## monoclinic BiScO3
DFT-HSE06 results
magnetic moment: 0.00 μB per formula unit

## Hf2ZrVSe8 (space group P-3m1)
HSEsol results
remark: another spin order may be lower
magnetic moment: 1.00 μB per formula unit

## TlSnTeBr (space group R3m)
r²SCAN+rVV10 results
magnetic moment: 0.00 μB per formula unit

## green phase BaEr2CuO5
BLYP results
remark: in its own antiferromagnetic order; 4f moments left out
magnetic moment: 0.00 μB per formula unit

## Mn3Fe2Co (space group Pm)
DFT-PBEsol results
remark: another spin order may be lower
magnetic moment: 8.68 μB per formula unit

## Zr18B (space group R-3m)
DFT-r2SCAN results
magnetic moment: 0.00 μB per formula unit

## 1T-SiTe2 (space group P-3m1)
r²SCAN+rVV10 results
magnetic moment: 0.00 μB per formula unit

## alpha-NaAlO2 (space group R-3m)
DFT-HSE06 results
magnetic moment: 0.00 μB per formula unit

## Ca2AlWO6 (space group P21/c)
r²SCAN+U results
magnetic moment: 1.0 μB per formula unit

## SiH2F2·H2O (space group P21)
r²SCAN+D4 results
magnetic moment: 0.00 μB per formula unit

## ThCr2Si2-type BaPd2As2 (space group I4/mmm)
DFT-r2SCAN results
magnetic moment: 0.00 μB per formula unit

## Rb3Nd2Ag3O6 (space group R-3)
DFT-r2SCAN results
remark: 4f moments left out
magnetic moment: 0.00 μB per formula unit

## 1T-VTe2
LDA+SOC results
magnetic moment: 0.39 μB per formula unit

## MnCoPtNi (space group Pmmm)
DFT-PBE results
remark: another spin order may be lower
magnetic moment: 4.41 μB per formula unit

## Na2NiFeO4 (space group P2/c)
r²SCAN+U results
magnetic moment: 0.00 μB per formula unit

## CsYPuBr6 (space group P-31c)
r²SCAN+rVV10 results
magnetic moment: 6.00 μB per formula unit

## BaSrRu2O6 (space group Imm2)
DFT (LDA) results
remark: another spin order may be lower
magnetic moment: 2.68 μB per formula unit

## bixbyite Gd2O3
PBE+U results
remark: other calculations of this phase find no net moment
magnetic moment: 14.0 μB per formula unit

## Mn4FeP3 (space group P6322)
DFT-PBE results
magnetic moment: 0.00 μB per formula unit

## Rb3Cu3Co2S6 (space group C2)
DFT-r2SCAN results
magnetic moment: 0.00 μB per formula unit

## ScTi2Se6 (space group P-31m)
r²SCAN+rVV10 results
magnetic moment: 0.00 μB per formula unit

## TlIn3Se4 (space group P4/nbm)
DFT-PBEsol results
magnetic moment: 0.00 μB per formula unit

## Cs4RbLi4Te4 (space group I4/mmm)
r²SCAN+rVV10 results
magnetic moment: 0.00 μB per formula unit

## FeCo4Ni2 (space group R3m)
DFT-r2SCAN results
remark: another spin order may be lower
magnetic moment: 11.1 μB per formula unit

## NbCr2Al (space group P42/mmc)
DFT-PBEsol results
magnetic moment: 0.00 μB per formula unit

## TiBrCl2 (space group P1)
BEEF-vdW results
remark: another spin order may be lower
magnetic moment: 1.0 μB per formula unit

## KGd2Cl4F3 (space group Cmmm)
DFT-r2SCAN results
remark: the magnetic order is undecided
magnetic moment: 0.00 μB per formula unit

## ScPt2Be (space group Amm2)
DFT-r2SCAN results
magnetic moment: 0.00 μB per formula unit

## LaAgSe (space group P63/mmc)
DFT-r2SCAN results
magnetic moment: 0.00 μB per formula unit

## InFe3O6 (space group R3)
DFT (LDA) results
remark: another spin order may be lower
magnetic moment: 4.93 μB per formula unit

## Ba3H4Cl (space group P-31m)
r²SCAN+rVV10 results
magnetic moment: 0.00 μB per formula unit

## Ag10Tc(PO4)4F (space group I-4)
DFT-r2SCAN results
remark: the magnetic order is undecided
magnetic moment: 4.00 μB per formula unit